Simulation summary

According to r2SCAN+rVV10, C₂₆H₂₄CoN₂O₁₂ [P-1] has a cell volume V (Z = 1) of 621.4 Å³.

According to LDA, HfMo₂NbN₄ [Pmm2] has a volume of the conventional unit cell (8 atoms) of 81.04 Å³ and a volume per atom of 10.13 Å³.